Calculated properties

Within r2SCAN with HSE06 band edges, the point defect Vac_{Si} in Ca3Al2Si3O12 garnet (in the growth that favours it most) (remark: further charges may be stable) is found to have a formation energy with Fermi level at valence band top (charge +2) of 2.06 eV, a formation energy with Fermi level at valence band top (charge +1) of 4.01 eV, a formation energy with Fermi level at valence band top (charge 0) of 6.36 eV, a formation energy with Fermi level at valence band top (charge -3) of 15.90 eV and a formation energy with Fermi level at valence band top (charge -4) of 20.76 eV. F on O's site in Ba5Ta4O15 (P-3m1) (site 6i at 0.16 0.84 0.39, in the growth that favours it most) was studied in r2SCAN with HSE06 band edges (remark: further charges may be stable), where its formation energy with Fermi level at valence band top (charge +1) equals -3.54 eV and its formation energy with Fermi level at valence band top (charge 0) equals 0.60 eV. Within r2SCAN with HSE06 band edges, the point defect Vac_{As} in chalcopyrite MgGeAs2 (in the growth that favours it most) is found to have a formation energy with Fermi level at valence band top (charge -3) of 6.78 eV. The point defect F_{Te} in AgCd2AlTe4 (I-42m, #121) (in the growth that favours it most) was studied in r2SCAN+rVV10 with HSE06 band edges, where its formation energy with Fermi level at valence band top (charge +1) equals 1.37 eV, its formation energy with Fermi level at valence band top (charge 0) equals 2.76 eV, its formation energy with Fermi level at valence band top (charge -1) equals 3.28 eV and its formation energy with Fermi level at valence band top (charge -2) equals 5.87 eV. The point defect Se_{i} in TmAgSe2 (P2_12_12_1, #19) (in the growth that favours it most) was studied in r2SCAN with HSE06 band edges, where its formation energy with Fermi level at valence band top (charge +2) equals 1.52 eV, its formation energy with Fermi level at valence band top (charge +1) equals 1.22 eV, its formation energy with Fermi level at valence band top (charge 0) equals 0.96 eV, its formation energy with Fermi level at valence band top (charge -1) equals 2.36 eV and its formation energy with Fermi level at valence band top (charge -2) equals 3.47 eV. Within r2SCAN with HSE06 band edges, the point defect Vac_{O} in BaLa2O4 (Pnma, #62) (site 4c at 0.49 0.25 0.28, in the growth that favours it most) (remark: further charges may be stable) is found to have a formation energy with Fermi level at valence band top (charge +2) of -6.15 eV, a formation energy with Fermi level at valence band top (charge +1) of -3.06 eV and a formation energy with Fermi level at valence band top (charge 0) of 1.26 eV. The point defect Be_{B} in Ba3Si2B6O16 (P-1, #2) (site 2i at 0.32 0.76 0.3, in the growth that favours it most) was studied in r2SCAN with HSE06 band edges, where its formation energy with Fermi level at valence band top (charge +1) equals 1.70 eV, its formation energy with Fermi level at valence band top (charge 0) equals 1.60 eV and its formation energy with Fermi level at valence band top (charge -1) equals 2.81 eV. Within r2SCAN+rVV10 with HSE06 band edges, the point defect Li_{Sr} in Sr2ZnBiP (P2_1/m, #11) (site 2e at 0.19 0.25 0.39, in the growth that favours it most) is found to have a formation energy with Fermi level at valence band top (charge 0) of 1.48 eV and a formation energy with Fermi level at valence band top (charge -1) of 1.49 eV. The point defect Vac_{B} in NaPbB5O9 (P2_1/c, #14) (site 4e at 0.41 0.56 0.13, in the growth that favours it most) was studied in r2SCAN with HSE06 band edges, where its formation energy with Fermi level at valence band top (charge +2) equals 1.43 eV, its formation energy with Fermi level at valence band top (charge +1) equals 1.89 eV, its formation energy with Fermi level at valence band top (charge 0) equals 3.85 eV, its formation energy with Fermi level at valence band top (charge -1) equals 6.05 eV, its formation energy with Fermi level at valence band top (charge -2) equals 9.37 eV and its formation energy with Fermi level at valence band top (charge -3) equals 12.16 eV. The point defect P_{S} in chalcopyrite AgAlS2 (in the growth that favours it most) was studied in r2SCAN with HSE06 band edges, where its formation energy with Fermi level at valence band top (charge +1) equals 0.71 eV, its formation energy with Fermi level at valence band top (charge 0) equals 1.17 eV and its formation energy with Fermi level at valence band top (charge -1) equals 2.72 eV. The point defect H_{i} in K4Er3ScO8 (R-3m, #166) (in the growth that favours it most) was studied in r2SCAN with HSE06 band edges, where its formation energy with Fermi level at valence band top (charge +1) equals -1.35 eV and its formation energy with Fermi level at valence band top (charge -1) equals 5.89 eV. Within r2SCAN with HSE06 band edges, C on O's site in AgBO2 (Cc) (site 4a at 0.26 0.14 0.73, in equilibrium with the phases into which the crystal would decompose) is found to have a formation energy with Fermi level at valence band top (charge -2) of 13.11 eV. The point defect H_{i} in YInF6 (Fm-3m, #225) (in the growth that favours it most) was studied in r2SCAN with HSE06 band edges, where its formation energy with Fermi level at valence band top (charge +1) equals -3.30 eV, its formation energy with Fermi level at valence band top (charge 0) equals 3.19 eV and its formation energy with Fermi level at valence band top (charge -1) equals 8.44 eV. Within r2SCAN with HSE06 band edges, Sb on Ge's site in Y4GeO8 (Pnma) (in the growth that favours it most) is found to have a formation energy with Fermi level at valence band top (charge -1) of 4.05 eV. The point defect Nb_{Ag} in Ag3NbSe2S2 (Cmm2, #35) (site 2a at 0 0 0, in the growth that favours it most) was studied in r2SCAN+rVV10 with HSE06 band edges (remark: further charges may be stable), where its formation energy with Fermi level at valence band top (charge +1) equals 2.01 eV, its formation energy with Fermi level at valence band top (charge 0) equals 2.79 eV, its formation energy with Fermi level at valence band top (charge -1) equals 4.74 eV and its formation energy with Fermi level at valence band top (charge -2) equals 7.50 eV. F on O's site in C7H7LiO4 (P21/c) (site 4e at 0.07 0.14 0.79, in equilibrium with the phases into which the crystal would decompose) was studied in r2SCAN+rVV10 with HSE06 band edges, where its formation energy with Fermi level at valence band top (charge 0) equals 3.02 eV and its formation energy with Fermi level at valence band top (charge -1) equals 4.98 eV. Within r2SCAN with HSE06 band edges, Al vacancy in zinc-blende AlP (F-43m) (in the growth that favours it most) (remark: further charges may be stable) is found to have a formation energy with Fermi level at valence band top (charge +3) of 1.13 eV, a formation energy with Fermi level at valence band top (charge +2) of 1.94 eV, a formation energy with Fermi level at valence band top (charge +1) of 2.63 eV, a formation energy with Fermi level at valence band top (charge 0) of 3.92 eV, a formation energy with Fermi level at valence band top (charge -1) of 4.97 eV and a formation energy with Fermi level at valence band top (charge -2) of 6.45 eV. Within r2SCAN with HSE06 band edges, the point defect Si_{P} in B6P (R-3m, #166) (in the growth that favours it most) (remark: further charges may be stable) is found to have a formation energy with Fermi level at valence band top (charge -1) of 1.37 eV. Within r2SCAN with HSE06 band edges, vanadium replacing Ca in CaAs2O6 (P-31m, #162) (in the growth that favours it most) (remark: further charges may be stable) is found to have a formation energy with Fermi level at valence band top (charge +3) of -5.07 eV, a formation energy with Fermi level at valence band top (charge +2) of -3.40 eV, a formation energy with Fermi level at valence band top (charge +1) of -1.34 eV and a formation energy with Fermi level at valence band top (charge 0) of 1.78 eV. Within r2SCAN with HSE06 band edges, the point defect F_{Se} in Cu2TiSe3 (C2/m, #12) (site 4i at 0.09 0 0.84, in the growth that favours it most) (remark: further charges may be stable) is found to have a formation energy with Fermi level at valence band top (charge +1) of 1.12 eV and a formation energy with Fermi level at valence band top (charge 0) of 1.86 eV. Within r2SCAN with HSE06 band edges, the point defect La_{Sr} in double perovskite Sr2InNbO6 (P2_1/c, #14) (in the growth that favours it most) (remark: further charges may be stable) is found to have a formation energy with Fermi level at valence band top (charge +1) of -3.43 eV and a formation energy with Fermi level at valence band top (charge 0) of 0.96 eV. The point defect N_{i} in Mg4TiN4 (P-1, #2) (in the growth that favours it most) was studied in r2SCAN with HSE06 band edges (remark: further charges may be stable), where its formation energy with Fermi level at valence band top (charge -3) equals 10.28 eV. The point defect N_{S} in Sb2S3 (C2/m, #12) (site 4i at 0.15 0 0.17, in the growth that favours it most) was studied in r2SCAN+rVV10 with HSE06 band edges (remark: further charges may be stable), where its formation energy with Fermi level at valence band top (charge +1) equals 2.73 eV and its formation energy with Fermi level at valence band top (charge -1) equals 3.02 eV. N on S's site in BaPd2S4 (P21/m) (site 2e at 0.03 0.25 0.79, in the growth that favours it most) was studied in r2SCAN with HSE06 band edges, where its formation energy with Fermi level at valence band top (charge 0) equals 3.02 eV and its formation energy with Fermi level at valence band top (charge -1) equals 4.60 eV.